When Ti$_{2}$SiGe [#12] is calculated with MACE-MPA-0 (machine-learned potential) (remark: doubtful), the energy of formation is -0.49 eV per atom.